DFT results

HSE06 run on AgInY₄ (space group P4/mmm) (remark: doubtful: it includes the strain energy of another functional's geometry) finished: energy of formation = -0.30 eV per atom